Calculated properties

r²SCAN gives Ba5Ag4In (P4/mmm, no. 123) a unit cell volume of 349.0 Å³, a number of formula units Z of 1 and a volume per atom of 34.90 Å³. r²SCAN predicts that Hf2Rh5AlB2 (P4/mbm, no. 127) has a unit cell volume of 265.8 Å³ and a number of atoms in the cell of 20. r²SCAN gives U2PN5 (Cmc2_1, no. 36) a unit cell volume (32 atoms) of 392.6 Å³ and a volume per atom of 12.27 Å³. r²SCAN gives PdAg14Au (Amm2, no. 38) a unit cell volume (Z = 2) of 548.2 Å³. GGA-PBEsol predicts that BeCuP (P63mc) has a unit cell volume (6 atoms) of 79.15 Å³ and a volume per atom of 13.19 Å³. r2SCAN+rVV10 gives K2SbH (I4mm, no. 107) a unit cell volume of 287.3 Å³ and a number of formula units Z of 2. PET-OMat-S (machine-learned potential) gives WMn2Si (Fm-3m) a unit cell volume (Z = 4) of 194.9 Å³ and a volume per atom of 12.18 Å³. r2SCAN+rVV10 predicts that PrTiO2N (P212121) has a unit cell volume (Z = 4) of 242.2 Å³. MACE-MPA-0 (machine-learned potential) gives Na2CdZn3AlGaSe8 (P1, no. 1) a unit cell volume (16 atoms) of 422.0 Å³. r2SCAN+U gives Cu2CoO4 (R3m, no. 160) a unit cell volume (hexagonal axes) of 414.1 Å³, a number of formula units Z of 6 and a volume per atom of 9.860 Å³. r²SCAN predicts that cesium lithium tungstate (F-43m, no. 216) has a unit cell volume (Z = 4) of 601.4 Å³. HSEsol gives Zn30OTe24S5 (P1) a unit cell volume (60 atoms) of 1540 Å³. DFT-LDA predicts that ZrAuAl (P63mc) has a unit cell volume of 107.9 Å³ and a number of formula units Z of 2. r²SCAN gives Ti6PtSb (Pm-3, no. 200) a unit cell volume (8 atoms) of 133.4 Å³. r²SCAN gives zinc orthotellurate (R-3, no. 148) a unit cell volume (hexagonal axes) of 672.6 Å³ and a number of formula units Z of 6. r²SCAN gives RaHg2F8 (I422) a unit cell volume of 416.9 Å³ and a number of formula units Z of 2. SevenNet-l3i5+D3(BJ) (machine-learned potential) predicts that Ga4Te2SeS (P3m1, no. 156) has a unit cell volume (8 atoms) of 216.4 Å³. r2SCAN+rVV10 gives lithium niobate (C2/m, no. 12) a unit cell volume of 235.1 Å³ and a number of atoms in the cell of 20. vdW-DF3-opt2 predicts that Pb2TaS2 (P63/mmc) has a unit cell volume (10 atoms) of 236.6 Å³ and a volume per atom of 23.66 Å³. GGA-PBEsol predicts that La2Mn2CSi2 (C2/m, no. 12) has a unit cell volume of 244.4 Å³ and a number of formula units Z of 2. SevenNet-l3i5 (machine-learned potential) predicts that CrRh6Ru (P4/mmm, no. 123) has a unit cell volume (Z = 1) of 111.8 Å³. GGA-PBEsol predicts that Zr4C3N (Pm-3m, no. 221) has a unit cell volume of 99.86 Å³ and a number of formula units Z of 1. EAM (force field) gives TaW2Mo8 (C2/m) a unit cell volume of 349.6 Å³ and a number of atoms in the cell of 22. PET-OMAD-S (machine-learned potential) predicts that CsLiTe (P-6m2, no. 187) has a unit cell volume of 108.2 Å³ and a number of atoms in the cell of 3. r²SCAN gives Nb8Fe2PdSb4 (I-42m) a unit cell volume of 552.3 Å³, a number of atoms in the cell of 30 and a volume per atom of 18.41 Å³. PET-OMAD-S (machine-learned potential) predicts that ZrSi2N4 (P2_1/m, no. 11) has a unit cell volume (Z = 2) of 173.5 Å³. GGA-PBE predicts that NaLi2H3 (P-3m1, no. 164) has a unit cell volume (6 atoms) of 60.16 Å³. r²SCAN gives SnSi7C3Ge5 (R3m, no. 160) a unit cell volume (hexagonal axes, 48 atoms) of 851.9 Å³. r²SCAN predicts that LaY3Sb2Se2 (Pm, no. 6) has a unit cell volume of 225.0 Å³ and a number of atoms in the cell of 8. SevenNet-0 (machine-learned potential) gives platinum dibismuthide (P31m, no. 157) a unit cell volume of 245.9 Å³, a number of atoms in the cell of 9 and a volume per atom of 27.33 Å³. r²SCAN gives ReRh2Pt2 (C2/m, no. 12) a unit cell volume (10 atoms) of 144.3 Å³. HSE predicts that stannite Cu2ZnGeS4 (I-42m) has a unit cell volume (Z = 2) of 302.2 Å³.